Computed values

We ran r²SCAN+SOC on electron carriers in rhombohedral ScNbNi$_{2}$Sn$_{2}$ (#160) (remark: The undoped crystal's own electrons and holes change the coefficient by 10 μV/K or more up to 10¹⁹ per cm³ at 600 K and up to 10²⁰ at 900 K, and the second set's often at heavier doping and lower temperature too. Those values hang on the gap, and on giving electrons and holes the same relaxation time. HSE06 gives these bands a gap of 0.60 eV) and found that its highest power factor over relaxation time (300 K) is 20 ×10¹⁰ W/(m K² s), its highest power factor over relaxation time (600 K) is 46 ×10¹⁰ W/(m K² s) and its highest power factor over relaxation time (900 K) is 65 ×10¹⁰ W/(m K² s).
We ran HSE06+SOC on positive charge carriers (holes) in triclinic RbY(SeO$_{3}$)Cl$_{2}$ (#2) (remark: The holes are so heavy that they may hop rather than move in bands, which the calculation assumes) and found that its highest power factor over relaxation time (300 K) is 5.5 ×10¹⁰ W/(m K² s), its highest power factor over relaxation time (600 K) is 7.3 ×10¹⁰ W/(m K² s) and its highest power factor over relaxation time (900 K) is 8.0 ×10¹⁰ W/(m K² s).
When electron carriers in rhombohedral BaTa$_{2}$O$_{3}$(AsO$_{4}$)$_{2}$ (#166) is calculated with r²SCAN+SOC, the highest power factor over relaxation time (with a coefficient of at least 100 microvolt per K, 600 K) is 10 ×10¹⁰ W/(m K² s).
We ran HSE06+SOC on holes in SrMgGe (Pnma) and found that its highest power factor over relaxation time (with a coefficient of at least 100 microvolt per K, 300 K) is 4.3 ×10¹⁰ W/(m K² s) and its highest power factor over relaxation time (with a coefficient of at least 100 microvolt per K, 600 K) is 18 ×10¹⁰ W/(m K² s).
We ran r²SCAN+SOC on n-type carriers in strontium scandium aluminum sulfide Sr2ScAlS5 (Cmc21, no. 36) and found that its highest power factor over relaxation time (300 K) is 5.0 ×10¹⁰ W/(m K² s), its highest power factor over relaxation time (600 K) is 12 ×10¹⁰ W/(m K² s) and its highest power factor over relaxation time (900 K) is 17 ×10¹⁰ W/(m K² s).
We ran r²SCAN+SOC on hole carriers in silver copper tantalum telluride Ag2CuTaTe4 (P-42m, no. 111) and found that its highest power factor over relaxation time (300 K) is 5.7 ×10¹⁰ W/(m K² s), its highest power factor over relaxation time (600 K) is 18 ×10¹⁰ W/(m K² s) and its highest power factor over relaxation time (900 K) is 31 ×10¹⁰ W/(m K² s).
When electrons in AuI (P42/ncm) is calculated with HSE06+SOC, the highest power factor over relaxation time (300 K) is 18 ×10¹⁰ W/(m K² s), the highest power factor over relaxation time (600 K) is 48 ×10¹⁰ W/(m K² s) and the highest power factor over relaxation time (900 K) is 75 ×10¹⁰ W/(m K² s).
We ran r²SCAN+SOC on electron carriers in monoclinic Sr$_{2}$Al$_{2}$GeO$_{7}$ (#4) and found that its highest power factor over relaxation time (300 K) is 2.8 ×10¹⁰ W/(m K² s), its highest power factor over relaxation time (600 K) is 7.6 ×10¹⁰ W/(m K² s) and its highest power factor over relaxation time (900 K) is 14 ×10¹⁰ W/(m K² s).
When positive charge carriers (holes) in monoclinic In$_{3}$HfF$_{7}$ (#8) is calculated with HSE06+SOC, the highest power factor over relaxation time (300 K) is 18 ×10¹⁰ W/(m K² s), the highest power factor over relaxation time (600 K) is 30 ×10¹⁰ W/(m K² s) and the highest power factor over relaxation time (900 K) is 38 ×10¹⁰ W/(m K² s).
We ran r²SCAN+SOC on electrons in Cs2Te5 (Cmcm) (remark: The undoped crystal's own electrons and holes change the coefficient by 10 μV/K or more up to 10¹⁸ per cm³ at 600 K and up to 10¹⁹ at 900 K, and the second set's often at heavier doping and lower temperature too. Those values hang on the gap, and on giving electrons and holes the same relaxation time. r2SCAN usually makes a gap too narrow. HSE06 gives these bands a gap of 0.83 eV) and found that its highest power factor over relaxation time (with a coefficient of at least 100 microvolt per K, 300 K) is 8.0 ×10¹⁰ W/(m K² s).
When positive charge carriers (holes) in monoclinic HfMo$_{2}$O$_{8}$ (#15) is calculated with HSE06+SOC, the highest power factor over relaxation time (300 K) is 15 ×10¹⁰ W/(m K² s), the highest power factor over relaxation time (600 K) is 20 ×10¹⁰ W/(m K² s) and the highest power factor over relaxation time (900 K) is 20 ×10¹⁰ W/(m K² s).
When positive charge carriers (holes) in orthorhombic LaGaOSe$_{2}$ (#29) is calculated with HSE06+SOC, the highest power factor over relaxation time (with a coefficient of at least 100 microvolt per K, 300 K) is 2.7 ×10¹⁰ W/(m K² s) and the highest power factor over relaxation time (with a coefficient of at least 100 microvolt per K, 600 K) is 9.6 ×10¹⁰ W/(m K² s).
We ran r²SCAN+SOC on electron carriers in triclinic Sc$_{4}$Zr$_{3}$O$_{12}$ (#1) and found that its highest power factor over relaxation time (300 K) is 4.7 ×10¹⁰ W/(m K² s), its highest power factor over relaxation time (600 K) is 6.4 ×10¹⁰ W/(m K² s) and its highest power factor over relaxation time (900 K) is 7.5 ×10¹⁰ W/(m K² s).
When positive charge carriers (holes) in tetragonal Zn$_{2}$GeSiAs$_{4}$ (#82) is calculated with HSE06+SOC, the highest power factor over relaxation time (with a coefficient of at least 100 microvolt per K, 300 K) is 6.9 ×10¹⁰ W/(m K² s) and the highest power factor over relaxation time (with a coefficient of at least 100 microvolt per K, 600 K) is 29 ×10¹⁰ W/(m K² s).
When electron carriers in beta-BaZrF$_{6}$ is calculated with r²SCAN+SOC (remark: The electrons are so heavy that they may hop rather than move in bands, which the calculation assumes), the highest power factor over relaxation time (300 K) is 7.9 ×10¹⁰ W/(m K² s), the highest power factor over relaxation time (600 K) is 9.4 ×10¹⁰ W/(m K² s) and the highest power factor over relaxation time (900 K) is 9.8 ×10¹⁰ W/(m K² s).